Computed values

According to r2SCAN+SOC, AgAtCl2 (No. 12) has a hole-band spin splitting of 0.00 meV, a linear-in-k valence-band spin-splitting parameter of 0.00 eV Å, a conduction band spin-splitting energy of 0.00 meV and a linear spin-splitting coefficient of the conduction band of 0.00 eV Å.
According to r2SCAN, ordered NiSe0.25S0.75 (No. 187) has a net magnetic moment μ of 0.00 μB/atom.
At the r2SCAN level, Na3Ac2(BO3)3 (No. 38) shows a conduction-band effective mass along a of 0.49 m_0, an electron effective mass along c of 0.52 m_0 and an electron effective mass along b of 0.60 m_0.
According to r2SCAN, for the best-conducting or the mean polarisation, K3Ge (P1) (wavelength: 555, thickness: 200) (remark: above a zero of ε1 at 1.86 eV that is too damped to count) has a lowest plasmon energy for the most conductive or the average polarisation of 4.64 eV.